Simulation summary

We ran r²SCAN on NbMo<sub>3</sub>B<sub>5</sub> (Cmcm) and found that its magnetic moment per formula unit is 0.00 μB.